We ran DFT-PBE on Mg4O13S3 (P-43m) and found that its total spin moment is 0.00 μB/formula unit.

We ran r2SCAN+rVV10 on CeNi4Zn (P-6m2) (remark: the magnetic order is undecided) and found that its total magnetic moment is 0.1 μB/formula unit.

When Ge2NiO6 (P4_2/mnm) is calculated with r2SCAN+U, the total magnetic moment per formula unit is 0.00 μ_B.

We ran r2SCANh on LaZrSbO6 (P312) and found that its magnetic moment is 0.00 μB/formula unit.

When Br5Cd3I (P31m) is calculated with HSE06+D3, the total magnetic moment per formula unit is 0.00 μ_B.

We ran DFT-r2SCAN on Co6MnMo (Amm2) (remark: doubtful; another spin order may be lower) and found that its magnetic moment is 9.96 μB per formula unit.

We ran r2SCAN+rVV10 on BaBiPd (P6_3/mmc) and found that its total spin moment is 0.00 μB per formula unit.

When Mn5GaB2 (I4/mcm) is calculated with DFT-r2SCAN, the net magnetic moment is 10.29 μB/formula unit.

We ran DFT-r2SCAN on HO3Sb (Fdd2) and found that its magnetic moment is 0.00 μB per formula unit.

We ran DFT-r2SCAN on F4KTl (I4_1/a) and found that its magnetic moment is 0.00 μB per formula unit.

We ran r2SCAN+rVV10 on Na2ZrBr6 (P-31m) and found that its magnetic moment is 0.00 μB per formula unit.

We ran DFT-r2SCAN on TlDySe2 (R-3m) (remark: 4f moments left out) and found that its magnetic moment per formula unit is 0.00 μB.

When CdHgMn2S4 (I-42m) is calculated with DFT-r2SCAN (remark: another spin order may be lower), the magnetic moment is 10.0 μB/formula unit.

When Fe2GeMnSi (P2/m) is calculated with DFT-HSE06 (remark: another spin order may be lower), the net magnetic moment is 8.64 μB per formula unit.

When Ca3NeO4Tl2 (P-3m1) is calculated with r2SCAN+rVV10, the total magnetic moment per formula unit is 0.00 μ_B.

When As3Ba3Hg2Mn3 (P4/nmm) is calculated with DFT-r2SCAN, the magnetic moment per formula unit is 0.00 μB.

When SrCaN (P3m1) is calculated with vdW-DF-cx, the total spin moment is 0.00 μB/formula unit.

We ran DFT-PBE on MoReS3Te (P3m1) and found that its total magnetic moment per formula unit is 0.36 μB.

We ran DFT-PBEsol on siderite (FeCO3) (R-3c) (remark: other calculations of this phase find no net moment) and found that its magnetic moment is 4.0 μB/formula unit.

We ran DFT-HSE06 on LaBiInGaO6 (Pc) and found that its net magnetic moment is 0.00 μB per formula unit.

We ran HSE06+D3 on AlKTe2 (I-42d) and found that its net magnetic moment is 0.00 μB/formula unit.

When N3TaZr (Cmcm) is calculated with DFT-r2SCAN, the total magnetic moment per formula unit is 0.00 μ_B.

We ran DFT-r2SCAN on Na3PuS8Sc3 (R-3m) and found that its magnetic moment per formula unit is 4.00 μB.

We ran DFT-r2SCAN on CuSrTi (Imma) and found that its net moment is 0.00 μB/formula unit.

When Ca6CoFe(SeO3)8 (I-4) is calculated with r2SCAN+U (remark: the magnetic order is undecided), the magnetic moment is 7.00 μB per formula unit.

When BaKMn4P4 (Cmmm) is calculated with DFT-r2SCAN, the total magnetic moment is 0.00 μB per formula unit.

We ran DFT-r2SCAN on B3Ba2In2N3 (P321) and found that its total magnetic moment per formula unit is 0.00 μ_B.

When AuInBiAs (P-3m1) is calculated with optB86b-vdW, the total magnetic moment is 0.00 μB per formula unit.

When Co3Li4NiO16P4 (Pm) is calculated with r2SCAN+U, the total magnetic moment is 1.00 μB per formula unit.

When AsGe9 (R3m) is calculated with r2SCAN+rVV10, the magnetic moment per formula unit is 0.00 μB.

When O4Rb4Sn (P-43n) is calculated with DFT-r2SCAN, the magnetic moment per formula unit is 0.00 μB.

We ran r2SCAN+U on Cl7Co2W (P2/c) and found that its total moment μ_tot is 6.0 μB per formula unit.